HSE06 predicts that the (11-20) facet of Zr-Ga compound Zr2Ga (P63/mmc) (film thickness 9.6 Å) (remark: doubtful: it includes the strain energy of another functional's geometry) has an E_surf of 1.7 J/m2.
MACE-MPA-0 (machine-learned potential) predicts that scandium titanium phosphide (ScTiP) (P4/nmm) has an elastic stiffness constant C44 of 72.17 GPa, a ν (Hill average) of 0.248, a vL (polycrystal) of 7.241 km s⁻¹, a transverse acoustic velocity vT in polycrystalline form of 4.190 km s⁻¹ and a θD from elastic constants of 544.5 K.
HSE06 + SOC gives holes in Na3B3O4(OH)4 (Cc) (remark: The holes are so heavy that they may hop rather than move in bands, which the calculation assumes) a peak τ-scaled power factor σS²/τ at 300 K of 6.5 ×10¹⁰ W/(m K² s), a peak τ-scaled power factor σS²/τ at 600 K of 5.3 ×10¹⁰ W/(m K² s) and a peak τ-scaled power factor σS²/τ at 900 K of 4.3 ×10¹⁰ W/(m K² s).
PBEsol gives MgZn2Be3As3H3 (R3) a ρ_calc of 4.539 g cm⁻³, a mean NN distance of 1.825 Å, a length of lattice vector a of 6.276 Å, a cell parameter along the c axis of 13.19 Å, an average nearest-neighbor distance around Mg (CN = 3) of 2.224 Å and an average nearest-neighbor distance around Zn (CN = 3) of 2.116 Å.
r2SCAN gives the Y-Mn-Ga compound Y2Mn3Ga (R-3m) a net spin moment of 0.0 Bohr magnetons per atom.
r2SCAN+U+rVV10 predicts that manganese gold iodide (MnAuI6) (C2/m) has a shortest Au–I bond length of 2.66 Å and a shortest Mn–I bond length of 2.72 Å.
HSE06 gives zirconium tungsten carbide (Zr4WC4) (I4/m) a formation energy from the elements of -0.8 eV atom⁻¹.
r2SCAN+rVV10 predicts that barium indium aluminum telluride (BaInAlTe4) (P4/nbm) (remark: without LO-TO splitting) has a highest phonon wavenumber at q = 0 (without LO–TO splitting) of 318 cm^-1.